Simulation summary

trigonal SrInIrO6 (space group P-31c, no. 163) by DFT-r2SCAN -> Fermi-level DOS projected onto Sr 4d orbitals (per eV per Sr atom) 0.061, Fermi-level DOS projected onto In 5s orbitals (per eV per In atom) 0.016, Fermi-level DOS projected onto In 5p orbitals (per eV per In atom) 0.047, Fermi-level DOS projected onto Ir 5d orbitals (per eV per Ir atom) 1.52, Fermi-level DOS projected onto O 2p orbitals (per eV per O atom) 0.46
Zr4GaC2Sb (space group P-6m2) by DFT-r2SCAN -> reflectivity at 450 nm 41 %, reflectivity at 550 nm 47 %, reflectivity at 633 nm 55 %, reflectivity at 650 nm 55 %
monoclinic AgInGa4Te8 (space group C2, no. 5), for T = 300 K by r2SCAN+rVV10 -> lattice thermal conductivity along the a axis 2.5 W m-1 K-1, b-direction phonon thermal conductivity kph 2.7 W m-1 K-1, lattice thermal conductivity along the c axis 2.5 W m-1 K-1
orthorhombic Na4PbCl6 (space group Cmcm, no. 63) by DFT-r2SCAN -> average net Bader charge per Na atom 0.88 e, average net Bader charge per Pb atom 1.36 e, average net Bader charge per Cl atom -0.82 e
tetragonal Cu2CdSiSe4 (space group I-42m, no. 121), temperature: 300 by Boltzmann equation in r2SCAN -> average κL (r2SCAN, 300 K) 3.4 W m-1 K-1, r2SCAN BTE phonon thermal conductivity κph in the direction of poorest heat conduction at 300 K 3.03 W m-1 K-1, ratio of κL in the most conductive direction to that in the least conductive at 300 K (Boltzmann transport, r²SCAN) 1.18, mean relative phonon linewidth at 300 K (BTE, r2SCAN) 3.68 %, off-diagonal share of the lattice thermal conductivity at 300 K from r2SCAN Boltzmann transport 3.37 %
InSe on HfNBr by r2SCAN+rVV10 with HSE06 band edges (remark: this method failed a lab check: barrier for holes) -> valence band discontinuity ΔEv (positive if higher in the bottom layer) -0.554 eV
monoclinic Pb3Hg2S5 (space group C2/m, no. 12) by DFT-r2SCAN -> formation enthalpy -0.42 eV atom⁻¹
hexagonal Nb3S4 (space group P63/m, no. 176) by G0W0 from r2SCAN -> band narrowing at EF from r2SCAN to G0W0 -2 %, G0W0 occupied bandwidth (r2SCAN starting point) 7.66 eV, G_0W_0(r²SCAN) QP spectral weight Z at the Fermi energy 0.671
tetragonal La2Ni3PdGe4 (space group P-4m2, no. 115) by DFT-r2SCAN -> La 5d orbital occupancy per atom 2.3, band center ε_5d − EF of occupied La states -2.77 eV, La 4f orbital occupancy per atom 0.2, band center ε_4f − EF of occupied La states -1.93 eV, Ni 3d orbital occupancy per atom 8.9, band center ε_3d − EF of occupied Ni states -1.96 eV
bixbyite In2O3 (space group Ia-3), F on O's site next to a vacancy of In by DFT-r2SCAN -> energy of the lowest-lying structure found with net charge -2 and pair distance 4.78 Å, referenced to the closest pair 0.72 eV, energy of the lowest-lying structure found with net charge -2 and pair distance 4.98 Å, referenced to the closest pair 0.81 eV
orthorhombic ScMg5Rh6 (space group Cmmm, no. 65) by DFT-r2SCAN -> theoretical band-gap energy 0.00 eV
ZrO2 (space group P42/nmc), Co on Zr's site by DFT-HSE06 (remark: further charges may be stable) -> zero-phonon energy for electron capture at a centre of charge -1 3.69 eV, Franck–Condon relaxation energy on electron trapping by the -1 charge state 1.17 eV, ⟨ħω⟩ (e⁻ capture, initial q = -1) 65 meV, lower bound on the Huang–Rhys factor S for electron capture in charge state -1 18.2, classical barrier for nonradiative electron capture in the -1 charge state 1.34 eV, vertical emission energy for radiative electron capture by the -1 state 2.51 eV
rhombohedral Nb2O3 (space group R-3, no. 148) by HSE06+SOC (remark: The electrons are so heavy that they may hop rather than move in bands, which the calculation assumes) -> intrinsic S at 300 K 551 μV/K, intrinsic S at 600 K 327 μV/K, intrinsic S at 900 K 228 μV/K
tetragonal Pt12In3Sn (space group P4/mmm, no. 123) by DFT-r2SCAN -> absorption cross section per unit volume of a small sphere in water from 400 to 700 nm 12 μm²/μm³, absorption cross section per unit volume of a small sphere in water from 700 to 1350 nm 3.0 μm²/μm³
orthorhombic MnGa2WO8 (space group Cmmm, no. 65), for T = 600 K by r2SCAN+U -> median free path of the heat carriers 3.6 nm, median vg of heat-carrying phonons 3.3 km/s, median relaxation time of heat-carrying phonons 1.2 ps
corundum-type Mn2O3 (space group R-3c) by PBEsol+DMFT -> largest local d moment surviving at long times in the paramagnet 3.872 Bohr magnetons, largest instantaneous d-shell magnetic moment 3.997 Bohr magnetons